First-principles data

compound & symmetry & measured & theory & C$_V$ at 50 K [J/(mol K)] & C$_V$ at 100 K [J/(mol K)] & C$_V$ at 200 K [J/(mol K)] & C$_V$ at 298 K [J/(mol K)] & C$_V$ at 600 K [J/(mol K)] & C$_V$ at 1000 K [J/(mol K)] \\
\hline
BiF$_5$K$_2$ & #62 & - & r²SCAN & 56.8 & 117.6 & 168.0 & 184.0 & 195.2 & 198.4 \\
MnPS$_4$ & #12 & - & r2SCAN+rVV10 & 13.8 & 54.0 & 109.2 & 129.0 & 144.0 & 147.6 \\
Bi2MgS4 & C2/m & - & r²SCAN & 52.5 & 105.7 & 150.5 & 162.4 & 171.5 & 173.6 \\
AuLa$_4$LiO$_8$ & #65 & - & r²SCAN & 57 & 141 & 246 & 293 & 333 & 343 \\
K2MgZr2Se6 & C2/m & - & r2SCAN+rVV10 & 99 & 195 & 250 & 263 & 272 & 273 \\
Al$_5$CuTe$_8$ & #5 & - & r2SCAN+rVV10 & 134 & 224 & 300 & 325 & 343 & 347 \\
Ba2PaO4 & Pbam & - & r²SCAN & 42.0 & 87.5 & 136.5 & 154.7 & 169.4 & 172.9 \\
Cl$_4$CrLi$_2$ & #12 & - & r2SCAN+U & 46.2 & 104.3 & 149.1 & 162.4 & 171.5 & 173.6 \\
Y6Zn23 & Fm-3m & - & r²SCAN & 252 & 522 & 664 & 696 & 716 & 722 \\
K$_2$O$_6$PV & #14 & - & r²SCAN & 49 & 96 & 149 & 179 & 222 & 238 \\
3R-Se$_2$W & - & Se2W (P63/mmc): heat capacity 72.6 J/(mol K) (298.15 K) & r2SCAN+rVV10 & 16.2 & 41.7 & 63.3 & 69.3 & 73.5 & 74.4 \\
Li2UMo2O10 & P-1 & - & r²SCAN & 61 & 140 & 234 & 282 & 340 & 362 \\
ordered FeSe$_{0.5}$S$_{1.5}$ & #6 & - & r²SCAN & 4.2 & 23.1 & 51.9 & 63.0 & 71.7 & 73.5 \\
AuGaS$_2$ & #166 & - & r²SCAN & 30.8 & 55.2 & 81.2 & 90.0 & 97.2 & 98.8 \\
CGeV$_3$ & #63 & - & r²SCAN & 11.5 & 44.5 & 84.0 & 101.0 & 117.5 & 122.0 \\
O$_6$Pt$_2$Sr & #162 & - & r²SCAN & 35.1 & 75.6 & 135.0 & 171.0 & 207.9 & 217.8 \\